Calculations on BaSmCuO₂(BO₃) (P4bm) with DFT (r2SCAN) yield a net magnetisation without the 4f contribution of 0.00 μB per formula unit.
Calculations on Sm3MnGaS7 (P63) with DFT (r2SCAN) yield a net magnetisation without the 4f contribution of 0.00 μB per formula unit.
Calculations on Sm₈CoGa₃ (P6₃mc) with DFT (r2SCAN) yield a net magnetisation without the 4f contribution of 0.00 μB per formula unit.
Calculations on DyCo2In (Pmma) with DFT (r2SCAN) yield a net magnetisation without the 4f contribution of 0.00 μB per formula unit.
Calculations on Sr2Pb2ErCu3O8 (P4/mmm) with DFT (r2SCAN) yield a net magnetisation without the 4f contribution of 0.00 μB per formula unit.